Computed values

CsVS2 (100) in C2/c, 10.2 Å film by r2SCAN meta-GGA (remark: doubtful) -> spin polarisation near the Fermi level 8.03 %